Compound  Symmetry  Method  Electron effective mass in the ab plane [m₀]  c-axis electron effective mass [m₀]
ZrPbO<sub>4</sub>  I4<sub>1</sub>/a, No. 88  r2SCAN meta-GGA  0.41  0.52